1. Hf3ZrO8 (space group Pm-3m): MACE-MPA-0 (machine-learned potential) volume of the unit cell 132.3 Å³, number of atoms in the cell 12, volume per atom 11.02 Å³
2. AuBO2 (space group Pnma): r2SCAN volume of the unit cell 293.9 Å³, number of formula units Z 4, volume per atom 18.37 Å³